Computed values

Q: What does rev-vdW-DF2 give for Ge4SSe3 (space group Pm, #6) (uniaxial [010] strain of +1%)?
A: The electron effective mass is 0.24 m_e.

Q: What does DFT (r2SCAN) give for SrTcTeO6 (space group P312)?
A: The electron effective mass is 2.80 m_e.

Q: What does r2SCAN+rVV10 give for PrK2Cl5 (space group Pnma, #62)?
A: The electron effective mass is 3.40 m_e.

Task: estimate the DFT (LDA) result for Sr4AsBiO (space group I4mm, #107) (remark: doubtful).
Answer: electron effective mass 0.22 m_e